DFT results

crystal & space group & theory & result \\
\hline
La2ScZrSb4 & P2/m, #10 & r2SCAN+rVV10 & ΔE_hull 34 meV/atom; crystal binding energy relative to isolated atoms 4.95 eV/atom; DOS(EF) 0.31 per eV per atom; unrenormalised electronic heat capacity coefficient 5.84 mJ/(mol K²); density 6.37 g/cc; ΔEf with SOC -1.222 eV/atom \\
Sc5As4Se & Immm, #71 & r²SCAN & ΔE_hull 3 meV/atom; crystal binding energy relative to isolated atoms 5.10 eV/atom; DOS(EF) 0.20 per eV per atom; unrenormalised electronic heat capacity coefficient 4.8 mJ/(mol K²); density 4.89 g/cc \\